Computed values

Calculations on Al4AsSb3 in I-42m with PBEsol+D3 yield a cell volume V of 440.6 Å³ and a number of atoms in the cell of 16.